Q: What does r2SCAN, with independent particles give for MnAl₃ intermetallic [I4/mmm, No. 139] (gap: HSE06, wavelength: 365, period: 100, width: 30, height: 150)?
A: The film n at 365 nm is 3.35 and the extinction coefficient κ of the film at a wavelength of 365 nm is 3.24.

Q: What does r2SCAN with the gap of VASP's r2SCAN, with independent particles give for Bi₃Ir₈Sb₅Se₆S₂ [R3, No. 146] (gap: own, wavelength: 365, period: 100, width: 30, height: 150)?
A: The film n at 365 nm is 3.69 and the extinction coefficient κ of the film at a wavelength of 365 nm is 2.52.